rubidium silver tin selenide (Rb$_2$Ag$_2$SnSe$_4$) (space group C222) was studied in HSE06, where its volume of the conventional unit cell (Z = 2) equals 589.4 Å³. lutetium nickel silicide (Lu$_3$Ni$_6$Si$_2$) (space group Im-3m) was studied in r2SCAN, where its volume of the conventional unit cell equals 634.0 Å³ and its number of atoms in the cell equals 44. TiSi$_3$O$_8$ (space group P-4) was studied in rigid-ion Morse (force field) (remark: doubtful), where its volume of the conventional unit cell (Z = 1) equals 221.6 Å³. platinum palladium nickel silicide (Pt$_2$PdNiSi$_4$) (space group Pm) was studied in BLYP, where its volume of the conventional unit cell equals 125.1 Å³ and its number of atoms in the cell equals 8. Within PBE, GeP$_2$Se$_4$ (space group I-4m2) is found to have a volume of the conventional unit cell (14 atoms) of 301.8 Å³ and a volume per atom of 21.56 Å³. Within PBE, alpha′-CoFe is found to have a volume of the conventional unit cell of 23.03 Å³ and a number of formula units Z of 1. Within PET-MAD-S 1.6+D3(BJ) (machine-learned potential), Ag$_2$Al$_2$Se$_3$Te (space group C2) is found to have a volume of the conventional unit cell of 409.0 Å³ and a number of formula units Z of 2. Pt2TiGa (space group P63/mmc) was studied in r²SCAN+rVV10, where its volume of the conventional unit cell equals 126.7 Å³ and its number of atoms in the cell equals 8.